DFT results

Calculations on tetragonal Fe2NpSi2 [I4/mmm] with MACE-MPA-0 (machine-learned potential) yield a lowest zone-center optical phonon frequency (negative if imaginary) of 65.86 cm^-1.
Calculations on rhombohedral Ga3InP2As2 [R3m] (+1.12% shear strain between [0001] and [1-100]) with r²SCAN yield a lowest zone-center optical phonon frequency (negative if imaginary) of 44.19 cm^-1.